compound	symmetry	theory	result
Sc2IF5	P4/mmm	DFT-r2SCAN	unit cell volume 159.0 Å³; number of formula units Z 1
Mo2Pd3Au3	Pmmn, No. 59	MACE-MPA-0 (machine-learned potential)	unit cell volume 260.4 Å³; number of atoms in the cell 16; volume per atom 16.28 Å³
Sc2PSb	P63/mmc	HISS+SOC	unit cell volume 174.8 Å³; number of formula units Z 2
Ru8Ge	I4/mmm, No. 139	optB86b-vdW	unit cell volume 247.4 Å³; number of atoms in the cell 18
low quartz (SiO2)	-	non-SCC DFTB (tight binding)	unit cell volume 110.7 Å³; number of formula units Z 3; volume per atom 12.30 Å³
Li3NbO4	Fmm2, No. 42	r2SCAN+rVV10	unit cell volume (Z = 4) 283.5 Å³
IrPt2Al2	C2/m, No. 12	AM05	unit cell volume (Z = 2) 149.5 Å³
K2NaBF6	Fm-3m, No. 225	DFT-r2SCAN	unit cell volume (40 atoms) 472.8 Å³
AuAsO4	C2/c, No. 15	DFT-r2SCAN	unit cell volume (Z = 4) 369.4 Å³
LaPtSbO6	P-31m, No. 162	DFT-r2SCAN	unit cell volume 254.6 Å³; number of formula units Z 2; volume per atom 14.15 Å³
chalcopyrite-type ZnSnP2	-	PET-OMAD-S (machine-learned potential)	unit cell volume 356.4 Å³; number of formula units Z 4
Co2Ni3Ag	P4/mmm, No. 123	DFT-r2SCAN	unit cell volume (Z = 1) 70.62 Å³